Computed values

When VWAl in #156 is calculated with r2SCAN, the cohesive energy is 5.59 eV/atom, the states at Fermi level is 0.31 per eV per atom, the unenhanced Sommerfeld coefficient is 2.19 mJ/(mol K²), the density is 9.88 g/cm³ and the formation energy with spin-orbit coupling is -0.166 eV/atom.